When BaMg<sub>5</sub>As<sub>4</sub> (space group P-3m1) is calculated with hybrid DFT (HSE06), the theoretical least direct gap is 1.75 eV and the theoretical band gap with spin-orbit coupling is 1.34 eV.

When C<sub>7</sub>H<sub>6</sub>F<sub>2</sub> (space group P2<sub>1</sub>/c) is calculated with hybrid DFT (HSE06), the theoretical least direct gap is 5.34 eV and the theoretical band gap with spin-orbit coupling is 5.31 eV.